- HgMgSi2P4 in I-4: r²SCAN with spin–orbit coupling undoped Seebeck coefficient with scattering by density of states (900 K) -964 μV/K
- C8H6Cl2CuN2 in C2/m: r²SCAN+rVV10 nearest neighbours (C–H) 1.08 Å, nearest neighbours (C–N) 1.32 Å, nearest neighbours (Cu–N) 2.05 Å, nearest neighbours (Cu–Cl) 2.25 Å
- SrNi2Cu3 intermetallic in Cmcm: r2SCAN plasma frequency 3.05 eV, rms Fermi velocity 2.81 ×10⁵ m/s, resistivity times mean free path 16.2 ×10⁻¹⁶ Ω m², lowest plasma frequency 2.32 eV, highest plasma frequency 3.74 eV, resistivity times mean free path along best axis 11.6 ×10⁻¹⁶ Ω m²
- Fe2CoGe in F-43m, dilute Ga solute: r2SCAN (remark: it replaces Ge; with a chemical potential of -0.03 eV for the replaced atom) heat of solution from its element -0.15 eV
- CaLaFe4Si4 (calcium lanthanum iron silicide) in P4/mmm: HSE06 (remark: without LO-TO splitting) highest zone-center phonon 451 cm-1
- Pb2TeS in R-3m: r²SCAN+rVV10 energy above hull 23 meV/atom, cohesive energy 3.50 eV/atom, density 7.95 g/cm³, formation energy with spin-orbit coupling -0.452 eV/atom
- Ba3Pd2Sb3 (barium palladium antimonide) in Cmcm: r²SCAN+rVV10 electrons per atom (filled shells, Ba 5p) 6.0, band centre from the Fermi level (filled shells, Ba 5p) -13.64 eV, electrons per atom (filled shells, Pd 4d) 9.4, band centre from the Fermi level (filled shells, Pd 4d) -2.82 eV, electrons per atom (filled shells, Sb 5s) 1.7, band centre from the Fermi level (filled shells, Sb 5s) -9.04 eV
- Li2CaB3 (lithium calcium boride) in Cmcm, (100) face: r²SCAN+rVV10 surface energy 0.88 J/m2
- 2H-YCuO2 in P63/mmc, +1.2% biaxial strain in the (10-10) plane: PBEsol energy relative to the unstrained cell 3.064 meV/atom, mean in-plane stress, positive in tension 3.043 GPa
- BaMgInSn2 intermetallic in I-4m2: r2SCAN volume 30.4 Å³/atom
- ScInZnSe3 (scandium indium zinc selenide) in Cmcm: PET-OMAD-S (machine-learned potential) lowest optical phonon at the zone centre (negative if imaginary) 25.33 cm⁻¹
- K3GaTe3 (potassium gallium telluride) in P2_1/c, (100) face, KTe-terminated, with K beneath: r²SCAN+rVV10 outer atoms move out from slab middle (Te) -0.04 Å, outer atoms move out from slab middle (K) 0.04 Å
- Mn4CoRh7Al4 in P-43m: SevenNet-0 (machine-learned potential) longitudinal speed of sound in a polycrystal 5.675 km/s, transverse speed of sound in a polycrystal 2.429 km/s, elastic Debye temperature 342.1 K
- AlTlGeS3 in P2_1/m, Ge_Al center, defect formation energy minimized over growth conditions: r²SCAN with HSE06 band edges (remark: further charges may be stable) formation energy with Fermi level in mid gap 0.29 eV
- B2SbAs in Cm, +3% uniaxial deformation along [100]: HSE06 electron effective mass 0.29 m_e
- NiH2I2 in C2/m: r²SCAN+U+rVV10 energy above hull 16 meV/atom, density 4.33 g/cm³, formation energy with spin-orbit coupling -0.144 eV/atom
- monoclinic YK3F6: HSE06+D3 (remark: without LO-TO splitting) highest zone-center phonon 473 cm-1
- Si2CN4 in Aea2, Ge_C center, chemical potential limit: equilibrium with host decomposition phases: r²SCAN with HSE06 band edges (remark: further charges may be stable) formation energy with Fermi level in mid gap 3.64 eV
- In3Ga5N8 in P3m1: PBEsol formation energy -0.29 eV/atom
- Lu3Si5/zinc selenide (001) contact: r2SCAN interface energy -0.31 J/m²
- V5W4Al intermetallic in P4/mmm: r2SCAN colour CIELAB (L*) 79, colour CIELAB (a*) 1, colour CIELAB (b*) 2, colour CIELAB (C*) 3
- IrGe (iridium germanide) in P6_3/mmc: RPA@r²SCAN energy relative to the Pnma structure 69.20 meV/atom
- NpSe2I12 in R-3m: r²SCAN+rVV10 sizes of spin moments (with spin-orbit coupling, Np) 3.02 μB, net spin moment (with spin-orbit coupling) 2.91 μB per formula unit
- Y3Ni3Al intermetallic in Cmcm: r2SCAN formation energy -0.47 eV/atom